TaAg3F8 (C222); r2SCAN+rVV10; energy above the hull (EAH): 161 meV atom⁻¹; cohesive energy of the solid: 4.31 eV per atom; density ρ: 5.49 g/cc; formation energy per atom including spin-orbit coupling: -2.233 eV per atom
Ag6V2O13As2 (C2/c); r²SCAN; energy above the hull (EAH): 4 meV atom⁻¹; cohesive energy of the solid: 4.29 eV per atom; density ρ: 6.05 g/cc